Calculated properties

[MACE-MPA-0 (machine-learned potential)] hexagonal intermetallic LiLa2ZnIn2 [P-6m2, hexagonal]: volume of the conventional unit cell = 157.7 Å³, number of atoms in the cell = 6
[PBEsol] tetragonal yttrium scandium gallium carbide YSc2GaC [P4/mmm, tetragonal]: volume of the conventional unit cell (5 atoms) = 95.11 Å³, volume per atom = 19.02 Å³
[EAM (force field)] trigonal intermetallic Al2Cu [P-3m1, trigonal] (remark: doubtful: it relaxed to a cell whose proportions differ from the given one's by over 8%): volume of the conventional unit cell (3 atoms) = 41.35 Å³
[PBE] AlBSb2 [R3m]: volume of the conventional unit cell (hexagonal axes) = 294.8 Å³, number of formula units Z = 3
[PBEsol] orthorhombic Al5NAs4 [Imm2, orthorhombic]: volume of the conventional unit cell = 393.4 Å³, number of formula units Z = 2, volume per atom = 19.67 Å³
[BEEF-vdW] tetragonal lutetium cobalt carbide LuCoC [P42/mmc, tetragonal]: volume of the conventional unit cell = 86.24 Å³, number of atoms in the cell = 6
[r2SCAN+D4] Si2H5O(OH) [Cc]: volume of the conventional unit cell (40 atoms) = 453.6 Å³
[r2SCAN] trigonal W3TiC2Si2 [P3m1, trigonal]: volume of the conventional unit cell = 102.4 Å³, number of atoms in the cell = 8, volume per atom = 12.80 Å³
[r2SCAN] tetragonal rubidium lanthanum titanium oxide RbLaTiO4 [P4/nmm, tetragonal]: volume of the conventional unit cell (Z = 2) = 207.6 Å³
[HSE06] CsCuO2 [Cmcm]: volume of the conventional unit cell = 354.2 Å³, number of formula units Z = 4
[PET-OMAD-S (machine-learned potential)] B2 PdBe: volume of the conventional unit cell (Z = 1) = 21.91 Å³
[optB86b-vdW] rhombohedral GeAs [R3m, rhombohedral]: volume of the conventional unit cell (hexagonal axes) = 289.9 Å³, number of atoms in the cell = 12
[r2SCAN] trigonal intermetallic Li3AcBi2 [P-3m1, trigonal]: volume of the conventional unit cell (6 atoms) = 155.7 Å³, volume per atom = 25.94 Å³
[PBEsol] cubic intermetallic MnPtNiIn [F-43m, cubic]: volume of the conventional unit cell = 235.4 Å³, number of formula units Z = 4
[LDA] trigonal tantalum molybdenum nitride TaMo3N4 [P-3m1, trigonal]: volume of the conventional unit cell (8 atoms) = 79.05 Å³
[r2SCAN] tetragonal calcium yttrium rhodium germanide CaYRh4Ge4 [P4/mmm, tetragonal]: volume of the conventional unit cell = 176.3 Å³, number of atoms in the cell = 10
[TM] monoclinic intermetallic RuRh4 [C2/m, monoclinic]: volume of the conventional unit cell (Z = 2) = 136.9 Å³
[vdW-DF-cx] tetragonal intermetallic RuSn2 [I4/mcm, tetragonal]: volume of the conventional unit cell = 232.0 Å³, number of atoms in the cell = 12, volume per atom = 19.33 Å³
[LDA] trigonal In2Ga2As3Sb [P3m1, trigonal]: volume of the conventional unit cell = 210.7 Å³, number of formula units Z = 1
[HSE06] tetragonal strontium titanium rhenium oxide Sr2TiReO6 [P4/mmm, tetragonal]: volume of the conventional unit cell (Z = 1) = 121.5 Å³
[r2SCAN] orthorhombic intermetallic MgAg2Cu [Fmmm, orthorhombic]: volume of the conventional unit cell = 255.5 Å³, number of formula units Z = 4
[LDA] rhombohedral Ba4N2FCl [R-3m, rhombohedral]: volume of the conventional unit cell (hexagonal axes, Z = 3) = 565.8 Å³
[PET-OMat-S (machine-learned potential)] trigonal tin mercury sulfide SnHgS2 [P-3m1, trigonal]: volume of the conventional unit cell (Z = 1) = 117.0 Å³, volume per atom = 29.25 Å³
[SevenNet-0 (machine-learned potential)] PdNiGe2 [Pmn21]: volume of the conventional unit cell (8 atoms) = 120.5 Å³
[r2SCAN+rVV10] SiAs2Se5 [P-1]: volume of the conventional unit cell (Z = 2) = 428.3 Å³
[r2SCAN] tetragonal intermetallic YNb2Ru3 [P4/mmm, tetragonal]: volume of the conventional unit cell (Z = 1) = 103.6 Å³, volume per atom = 17.27 Å³
[rev-vdW-DF2] wurtzite-derived Mg2SbN3: volume of the conventional unit cell (Z = 4) = 341.4 Å³
[MACE-MPA-0 (machine-learned potential)] orthorhombic TeO2 [Ima2, orthorhombic]: volume of the conventional unit cell = 423.7 Å³, number of atoms in the cell = 24
[r2SCAN] tetragonal sodium zinc tin sulfide Na2ZnSnS4 [I-42m, tetragonal]: volume of the conventional unit cell = 395.8 Å³, number of formula units Z = 2
[PBE] rhombohedral zirconium oxide Zr3O [R-3c, rhombohedral]: volume of the conventional unit cell (hexagonal axes) = 433.4 Å³, number of atoms in the cell = 24
[PET-OMAD-S (machine-learned potential)] tetragonal calcium lanthanum germanide Ca3LaGe8 [P-4m2, tetragonal]: volume of the conventional unit cell = 275.7 Å³, number of atoms in the cell = 12
[r2SCAN] hexagonal MgFBr [P63/mmc, hexagonal]: volume of the conventional unit cell (Z = 2) = 137.7 Å³